First-principles data

Task: estimate the r2SCAN result for Pt6BBi2 [C2/m].
Answer: interband ε2 (3 eV) 18 and interband ε2 (5 eV) 9.5

Q: What does LDA+U give for RaSrMgMoO6 [F-43m] (remark: doubtful)?
A: The hole mass (harmonic mean over directions) is 1.620 m_e.